PET-OMAD-S (machine-learned potential) gives α-calcium a volume of the conventional unit cell of 162.0 Å³ and a number of atoms in the cell of 4. TPSS gives Co$_{2}$HfSi$_{2}$ (I4/mmm, No. 139) a cell volume V (10 atoms) of 130.5 Å³. HSE06 predicts that B$_{6}$HfTi$_{2}$ (P6/mmm, No. 191) has a cell volume V (Z = 1) of 80.39 Å³ and a volume per atom of 8.932 Å³. r2SCAN predicts that W5Pt3 (Cmmm) has a unit-cell volume of 246.9 Å³ and a number of formula units Z of 2. SevenNet-0 (machine-learned potential) gives P$_{2}$Se$_{3}$V$_{3}$ (P$\bar{6}$2m, No. 189) a unit-cell volume (Z = 1) of 140.6 Å³. PET-OMat-S (machine-learned potential) predicts that C$_{2}$InMgSc (P$\bar{4}$m2, No. 115) has a unit-cell volume of 81.90 Å³ and a number of atoms in the cell of 5. WC predicts that AsCa$_{4}$ClS$_{2}$ (I4/mmm, No. 139) has a volume of the conventional unit cell of 378.1 Å³ and a number of formula units Z of 2. LDA gives In5SbS9 (P31m) a cell volume V (15 atoms) of 329.6 Å³ and a volume per atom of 21.97 Å³. PET-OMat-S (machine-learned potential) predicts that GeSiV$_{2}$ (Pmmm, No. 47) has a unit cell volume (4 atoms) of 54.95 Å³. PBE+D3(BJ) gives wurtzite ZnS (P63mc) a cell volume (4 atoms) of 78.04 Å³. vdW-DF gives LiSb (P4/mmm) a unit cell volume (2 atoms) of 46.84 Å³. HSE06 gives Ta4GeSn3 (P-43m) a volume of the unit cell of 233.8 Å³ and a number of atoms in the cell of 8. vdW-DF-cx gives Ni4Cd3Al (I4/mmm) a unit cell volume (16 atoms) of 223.6 Å³. WC gives AgO$_{2}$Y (P6$_{3}$/mmc, No. 194) a volume of the conventional unit cell of 129.8 Å³ and a number of atoms in the cell of 8. r2SCAN gives LaY4Pd5 (P4/mmm) a unit-cell volume of 220.1 Å³ and a number of atoms in the cell of 10. r2SCAN gives Al$_{3}$FeMn$_{2}$ (P4/mmm, No. 123) a conventional cell volume (Z = 1) of 79.56 Å³.